* Fe$_{2}$PtO [C2]: r2SCAN meta-GGA (remark: metallic, and in good metals electrons carry most of the heat) bulk modulus divided by modulus of rigidity 3.18, longitudinal sound velocity 4.54 km s⁻¹, S-wave velocity V$_{S}$ 2.14 km s⁻¹, average speed of sound 2.40 km s⁻¹, Debye characteristic temperature 300 K, theoretical minimum κ$_{L}$ 0.86 W/m·K
* Pd$_{6}$AlSb$_{2}$ [P$\bar{6}$2m]: r2SCAN meta-GGA (remark: metallic, and in good metals electrons carry most of the heat) bulk modulus divided by modulus of rigidity 3.72, longitudinal sound velocity 4.38 km s⁻¹, S-wave velocity V$_{S}$ 1.95 km s⁻¹, average speed of sound 2.20 km s⁻¹, Debye characteristic temperature 257 K, theoretical minimum κ$_{L}$ 0.71 W/m·K
* pseudocubic Si$_{3}$P$_{4}$ [P$\bar{4}$3m]: r2SCAN meta-GGA bulk modulus divided by modulus of rigidity 1.27, longitudinal sound velocity 7.81 km s⁻¹, S-wave velocity V$_{S}$ 4.84 km s⁻¹, average speed of sound 5.33 km s⁻¹, Debye characteristic temperature 598 K, theoretical minimum κ$_{L}$ 1.4 W/m·K
* La$_{5}$Mg$_{4}$Ga [P4/mmm]: r2SCAN meta-GGA (remark: metallic, and in good metals electrons carry most of the heat) bulk modulus divided by modulus of rigidity 1.82, longitudinal sound velocity 3.69 km s⁻¹, S-wave velocity V$_{S}$ 2.08 km s⁻¹, average speed of sound 2.31 km s⁻¹, Debye characteristic temperature 220 K, theoretical minimum κ$_{L}$ 0.45 W/m·K
* triclinic AuTe₂S [P-1]: r2SCAN+rVV10 (remark: metallic, and in good metals electrons carry most of the heat) bulk modulus divided by modulus of rigidity 2.10, longitudinal sound velocity 2.03 km s⁻¹, S-wave velocity V$_{S}$ 1.09 km s⁻¹, average speed of sound 1.22 km s⁻¹, Debye characteristic temperature 122 K, theoretical minimum κ$_{L}$ 0.26 W/m·K
* Ba$_{5}$SrZn$_{6}$ [Cmmm]: r2SCAN meta-GGA (remark: metallic, and in good metals electrons carry most of the heat) bulk modulus divided by modulus of rigidity 1.46, longitudinal sound velocity 3.04 km s⁻¹, S-wave velocity V$_{S}$ 1.82 km s⁻¹, average speed of sound 2.01 km s⁻¹, Debye characteristic temperature 186 K, theoretical minimum κ$_{L}$ 0.36 W/m·K
* GaHfSbO$_{6}$ [P4$_{2}$nm]: r2SCAN meta-GGA bulk modulus divided by modulus of rigidity 2.01, longitudinal sound velocity 6.90 km s⁻¹, S-wave velocity V$_{S}$ 3.77 km s⁻¹, average speed of sound 4.20 km s⁻¹, Debye characteristic temperature 556 K, theoretical minimum κ$_{L}$ 1.6 W/m·K
* BaMnRhAs$_{2}$ [I$\bar{4}$m2]: r2SCAN meta-GGA (remark: metallic, and in good metals electrons carry most of the heat) bulk modulus divided by modulus of rigidity 2.06, longitudinal sound velocity 3.98 km s⁻¹, S-wave velocity V$_{S}$ 2.16 km s⁻¹, average speed of sound 2.41 km s⁻¹, Debye characteristic temperature 257 K, theoretical minimum κ$_{L}$ 0.59 W/m·K
* Al$_{9}$CrO$_{12}$(BO$_{3}$)$_{2}$ [P1]: r2SCAN+U bulk modulus divided by modulus of rigidity 2.07, longitudinal sound velocity 9.70 km s⁻¹, S-wave velocity V$_{S}$ 5.26 km s⁻¹, average speed of sound 5.87 km s⁻¹, Debye characteristic temperature 784 K, theoretical minimum κ$_{L}$ 2.3 W/m·K
* NiRhCuIn [F$\bar{4}$3m]: r2SCAN meta-GGA (remark: metallic, and in good metals electrons carry most of the heat) bulk modulus divided by modulus of rigidity 3.27, longitudinal sound velocity 4.91 km s⁻¹, S-wave velocity V$_{S}$ 2.29 km s⁻¹, average speed of sound 2.58 km s⁻¹, Debye characteristic temperature 319 K, theoretical minimum κ$_{L}$ 0.91 W/m·K
* Sr$_{5}$Pb$_{3}$ [I4/mcm]: r2SCAN meta-GGA (remark: metallic, and in good metals electrons carry most of the heat) bulk modulus divided by modulus of rigidity 1.43, longitudinal sound velocity 3.02 km s⁻¹, S-wave velocity V$_{S}$ 1.82 km s⁻¹, average speed of sound 2.01 km s⁻¹, Debye characteristic temperature 176 K, theoretical minimum κ$_{L}$ 0.32 W/m·K
* NiRhIr$_{2}$ [I$\bar{4}$m2]: r2SCAN meta-GGA (remark: metallic, and in good metals electrons carry most of the heat) bulk modulus divided by modulus of rigidity 1.87, longitudinal sound velocity 5.51 km s⁻¹, S-wave velocity V$_{S}$ 3.08 km s⁻¹, average speed of sound 3.43 km s⁻¹, Debye characteristic temperature 431 K, theoretical minimum κ$_{L}$ 1.2 W/m·K
* CeIrGe$_{3}$ [I4mm]: r2SCAN meta-GGA (remark: metallic, and in good metals electrons carry most of the heat) bulk modulus divided by modulus of rigidity 2.14, longitudinal sound velocity 4.40 km s⁻¹, S-wave velocity V$_{S}$ 2.36 km s⁻¹, average speed of sound 2.64 km s⁻¹, Debye characteristic temperature 291 K, theoretical minimum κ$_{L}$ 0.70 W/m·K
* iron palladium (FePd) [Pmma]: r2SCAN meta-GGA (remark: metallic, and in good metals electrons carry most of the heat) bulk modulus divided by modulus of rigidity 3.41, longitudinal sound velocity 4.96 km s⁻¹, S-wave velocity V$_{S}$ 2.28 km s⁻¹, average speed of sound 2.57 km s⁻¹, Debye characteristic temperature 319 K, theoretical minimum κ$_{L}$ 0.92 W/m·K
* Sr3Bi2Te2S4 [R-3m]: r2SCAN+rVV10 bulk modulus divided by modulus of rigidity 1.62, longitudinal sound velocity 3.56 km s⁻¹, S-wave velocity V$_{S}$ 2.07 km s⁻¹, average speed of sound 2.30 km s⁻¹, Debye characteristic temperature 221 K, theoretical minimum κ$_{L}$ 0.45 W/m·K
* YGaTeO$_{6}$ [P$\bar{3}$1c]: r2SCAN meta-GGA bulk modulus divided by modulus of rigidity 2.05, longitudinal sound velocity 6.79 km s⁻¹, S-wave velocity V$_{S}$ 3.69 km s⁻¹, average speed of sound 4.12 km s⁻¹, Debye characteristic temperature 532 K, theoretical minimum κ$_{L}$ 1.5 W/m·K